Calculations on ZnAu2SiTe4 (I-42m, No. 121) with r2SCAN+rVV10 yield an α_s (opaque sample) of 64 %, a light transmittance τ_v of a 10 nm layer of 45 %, a hyperbolic spectral bandwidth Δ(ħω) of 0.00 eV and an interband ε_2 averaged over 800–2500 nm of 5.9.

With r2SCAN+rVV10, we obtain for calcium zirconium selenide (P6_3/mmc, No. 194) an α_s (opaque sample) of 68 %, a light transmittance τ_v of a 10 nm layer of 43 %, a hyperbolic spectral bandwidth Δ(ħω) of 0.00 eV and an interband ε_2 averaged over 800–2500 nm of 7.2.

Calculations on radium americium tungsten oxide (Ra2AmWO6) (Fm-3m, No. 225) with r2SCAN+U yield an α_s (opaque sample) of 69 %, a light transmittance τ_v of a 10 nm layer of 99 % and an interband ε_2 averaged over 800–2500 nm of 11.

With r2SCAN, we obtain for NaLiBaSn intermetallic (F-43m, No. 216) an α_s (opaque sample) of 57 %, a light transmittance τ_v of a 10 nm layer of 35 % and an interband ε_2 averaged over 800–2500 nm of 15.

With r2SCAN, we obtain for tantalum oxide (Ta3O2) (Aem2, No. 39) an α_s (opaque sample) of 52 %, a light transmittance τ_v of a 10 nm layer of 22 %, a hyperbolic spectral bandwidth Δ(ħω) of 0.00 eV and an interband ε_2 averaged over 800–2500 nm of 14.

Calculations on cerium lead hydride (Ce2PbH2) (I4/mmm, No. 139) with r2SCAN yield an α_s (opaque sample) of 50 %, a light transmittance τ_v of a 10 nm layer of 24 %, a hyperbolic spectral bandwidth Δ(ħω) of 0.00 eV and an interband ε_2 averaged over 800–2500 nm of 24.

Calculations on Sr3RuC4 (C2/m) with r2SCAN yield an α_s (opaque sample) of 61 %, a hyperbolic spectral bandwidth Δ(ħω) of 0.00 eV and an interband ε_2 averaged over 800–2500 nm of 10.

Calculations on lanthanum yttrium arsenide (LaY2As3) (P-3m1, No. 164) with r2SCAN+rVV10 yield an α_s (opaque sample) of 63 %, a light transmittance τ_v of a 10 nm layer of 42 %, a hyperbolic spectral bandwidth Δ(ħω) of 0.00 eV and an interband ε_2 averaged over 800–2500 nm of 7.7.

Calculations on ordered Sr0.5Ca0.5GaSn (P6_3/mmc, No. 194) with r2SCAN yield an α_s (opaque sample) of 48 %, a light transmittance τ_v of a 10 nm layer of 14 %, a hyperbolic spectral bandwidth Δ(ħω) of 0.00 eV and an interband ε_2 averaged over 800–2500 nm of 6.9.

With r2SCAN, we obtain for calcium iron phosphide (CaFe2P2) (I4/mmm, No. 139) an α_s (opaque sample) of 49 %, a light transmittance τ_v of a 10 nm layer of 25 % and an interband ε_2 averaged over 800–2500 nm of 24.

Calculations on yttrium gold carbide (Y3AuC2) (P6_3/mmc, No. 194) with r2SCAN yield an α_s (opaque sample) of 48 %, a light transmittance τ_v of a 10 nm layer of 19 %, a hyperbolic spectral bandwidth Δ(ħω) of 0.00 eV and an interband ε_2 averaged over 800–2500 nm of 9.5.

With r2SCAN, we obtain for YbThGe2O7 (C2) an α_s (opaque sample) of 90 %, a light transmittance τ_v of a 10 nm layer of 92 %, a hyperbolic spectral bandwidth Δ(ħω) of 0.00 eV and an interband ε_2 averaged over 800–2500 nm of 1.9.